Calculated properties

When Al on Ga's site next to interstitial O in beta-Ga2O3 [C2/m] is calculated with PBE0 (remark: the host may rearrange around Al_Ga–O_i(+2)), the (+2/+1) defect level above the top of the valence band is 0.72 eV.
We ran optB88-vdW on CrB-type strontium monosilicide and found that its mean density of states in a window of roughly ±0.2 eV centred on E_F is 0.376 states/eV per atom.
When a Fe6Si2B(10-10) slab [P-62m] is calculated with r²SCAN, the WF is 4.70 eV.
When Sc2Zn16Ga [R3m] is calculated with r²SCAN, the optical reflectivity R at 450 nm is 65 %, the optical reflectivity R at 550 nm is 61 %, the optical reflectivity R at 633 nm is 59 % and the optical reflectivity R at 650 nm is 59 %.
We ran optB86b-vdW on 3R-tungsten disulfide (-2.4% uniaxial deformation along [1-100]) and found that its lowest Γ-point phonon frequency excluding acoustic modes (imaginary reported as negative) is 293.0 cm⁻¹.
When Cs2UO2Cl4 (cesium uranyl chloride) [C2/m] is calculated with r2SCAN+rVV10, the shear modulus G is 7.5 GPa, the Young's modulus E is 20.0 GPa, the transverse contraction ratio is 0.32, the ρ is 4.41 g cm⁻³, the bulk modulus is 18.7 GPa and the elastic anisotropy index Aᵁ is 1.1.
When LaCuPI [R-3m] is calculated with r2SCAN+rVV10 shifted to the HSE06 gap, the n_∞ is 3.01, the electronic dielectric constant is 9.05, the refractive index at 589 nm is 3.89, the zero-frequency electronic birefringence Δn(0) is 0.053, the birefringence Δn at 589 nm is 0.197 and the optical absorption edge at 1 μm⁻¹ (direct transitions only) is 1.80 eV.
When the Pt(001)/BeAl2O4(100) interface is calculated with r2SCAN+rVV10 with HSE06 band edges, the Φ_Bn is 5.55 eV.
We ran HSE06+SOC on mobile holes (h⁺) in KCaBe2(BO3)2F [P-31c] and found that its Seebeck coefficient α for a doping density of 1e+18/cm³ at 900 K is 844 uV/K, its Seebeck coefficient α for a doping density of 1e+19/cm³ at 900 K is 645 uV/K, its Seebeck coefficient α for a doping density of 1e+20/cm³ at 900 K is 447 uV/K and its Seebeck coefficient α for a doping density of 1e+21/cm³ at 900 K is 249 uV/K.
We ran SevenNet-l3i5 (machine-learned potential) on Ca4Ag3Ge [R-3m] and found that its lowest Γ-point phonon frequency excluding acoustic modes (imaginary reported as negative) is 51.45 cm⁻¹.
We ran r²SCAN on BaZn5 [Cmcm] and found that its absorptive part of the interband relative permittivity at 0.5 eV is 72, its absorptive part of the interband relative permittivity at 0.75 eV is 34, its absorptive part of the interband relative permittivity at 1 eV is 28, its absorptive part of the interband relative permittivity at 1.25 eV is 32, its absorptive part of the interband relative permittivity at 1.5 eV is 28 and its absorptive part of the interband relative permittivity at 2 eV is 25.
We ran r2SCAN+rVV10 on MoSe2 (molybdenum diselenide) [P-6m2] and found that its ΔE(VB1–VB2) is 1.27 eV.
When Si on In's site next to a vacancy of Ga in CuAu-I ordered InGaAs2 [P-4m2] (an ordered alloy) is calculated with r²SCAN (remark: Si_In–v_Ga can rearrange into a lower defect; v_Ga can rearrange into a lower defect), the complex binding energy (Si_In^• + v_Ga′′ → (Si_In-v_Ga)′, energy released on pairing) is 0.65 eV and the complex binding energy (Si_In^• + v_Ga′′′ → (Si_In-v_Ga)′′, energy released on pairing) is 0.82 eV.
When Sr(SH)I [P63mc] is calculated with r2SCAN+rVV10, the m_e* (∥ ab) is 0.62 m_0 and the conduction-band effective mass along c is 0.69 m_0.
When Mg3HgB6O13 [Cmc21] is calculated with r2SCAN+U, scaled to measurement, the Mn²⁺ luminescence energy from r2SCAN+U is 2.28 eV.
When KCaPuBr6 [P-31c] is calculated with r2SCAN+rVV10, the electron density-of-states effective mass is 21 m_0, the CB effective density of states at 300 K is 2.4e+21 cm⁻³, the splitting between the lowest CB and the next like-spin CB is 0.00 eV, the hole DOS effective mass is 24 m_0, the effective valence band density of states (300 K) is 3e+21 cm⁻³ and the energy offset ΔE to the next same-spin valence band is 0.00 eV.
When KIn2PuCl6 [R3] is calculated with r2SCAN+rVV10, the volume per atom is 31.4 Å³ per atom.
We ran vdW-DF2 on TiPd2 [I4/mmm] (+2% uniaxial deformation along [100]) and found that its lowest Γ-point phonon frequency excluding acoustic modes (imaginary reported as negative) is 111.8 cm⁻¹.
When CrRh5Al4 [P4/mmm] is calculated with r²SCAN, the average volume of chromium atoms by Bader partitioning is 10.8 Å^3, the average volume of rhodium atoms by Bader partitioning is 20.6 Å^3 and the average volume of aluminum atoms by Bader partitioning is 4.9 Å^3.
When YScCuNi [F-43m] is calculated with GGA-PBEsol, the mean density of states in a window of roughly ±0.2 eV centred on E_F is 0.727 states/eV per atom, the average electron speed at the Fermi level is 4.577 10⁵ m/s, the shear modulus (VRH average) is 30.33 GPa, the polycrystalline Young's modulus (Hill) is 82.28 GPa, the elastic stiffness coefficient c11 is 144.2 GPa and the elastic stiffness coefficient c12 is 71.28 GPa.
When NbPd2Pt3 [P21/m] is calculated with r²SCAN, the CIE L* is 84, the a* value is 0.00, the b* is 1 and the colour coordinate C* (CIELAB) is 1.
When AgCrTiS4 [I212121] is calculated with r²SCAN, the electron effective mass along [100] is 0.36 m_0, the electron mass parallel to the b-axis is 0.46 m_0 and the conduction-band effective mass along c is 1.9 m_0.
We ran r2SCAN+rVV10 on amorphous Si25Se60Te15 (remark: a learned potential made the glass; its conductivities tend to be high) and found that its Cahill minimum lattice thermal conductivity at 300 K is 0.24 W/mK, its Cahill-Pohl lower limit to the thermal conductivity at high T is 0.24 W/mK, its longitudinal sound velocity is 2.10 km s⁻¹ and its shear wave velocity is 1.12 km s⁻¹.
When TlS (thallium monosulfide) [Immm] is calculated with r2SCAN+rVV10, the ρ is 6.48 g cm⁻³, the energy relative to the most stable decomposition products is 97 meV/atom and the crystal binding energy relative to isolated atoms is 2.95 eV per atom. In experiments on TlS (tetragonal, I4/mcm), the density is 7.62 g/cm³.
When C3H7NO2Se [P212121] is calculated with HSE06+D3(BJ) (remark: doubtful), the hole conductivity effective mass (directional harmonic mean) is 6.789 m_0.
We ran r²SCAN on SrAu4Zn2 [I4/mmm] and found that its optical reflectivity R at 450 nm is 68 %, its optical reflectivity R at 550 nm is 69 %, its optical reflectivity R at 633 nm is 69 % and its optical reflectivity R at 650 nm is 67 %.
We ran r²SCAN on NbWAl6 [P4/mmm] and found that its electric field gradient V_zz at Nb is -7.71 ×10²¹ V/m², its niobium electric field gradient (EFG) asymmetry parameter is 0.00, its unsigned quadrupole coupling constant (QCC) of Nb is 59.7 MHz, its highest NQR transition frequency for Nb is 9.94 MHz, its electric field gradient V_zz at W is -26.8 ×10²¹ V/m² and its tungsten electric field gradient (EFG) asymmetry parameter is 0.00.
We ran GGA-PBEsol on SC16 aluminum arsenide (keeping the GaAs lattice) and found that its lowest Γ-point phonon frequency excluding acoustic modes (imaginary reported as negative) is 80.29 cm⁻¹.
When Rb3AgSe2 [R-3c] is calculated with HSE, the calculated E_g^dir is 2.87 eV and the bandgap calculated with spin–orbit coupling (SOC) is 2.77 eV.
When Sc2Mg3Pd4 [P-3m1] is calculated with r²SCAN, the absorption cross section per particle volume (C_abs/V) for a small sphere immersed in water, 400 to 700 nm is 27 μm²/μm³ and the absorption cross section per particle volume (C_abs/V) for a small sphere immersed in water, 700 to 1350 nm is 5.6 μm²/μm³.
When CsLuP2Se7 [C2] is calculated with r2SCAN+rVV10, the volume per atom is 29.9 Å³ per atom.
We ran r²SCAN on Sc4C2PS [P-6m2] and found that its N_3d(E_F) of Sc in states/(eV·Sc atom) is 0.080, its N_2p(E_F) of C in states/(eV·C atom) is 0.095, its N_3p(E_F) of P in states/(eV·P atom) is 0.59 and its N_3p(E_F) of S in states/(eV·S atom) is 0.028.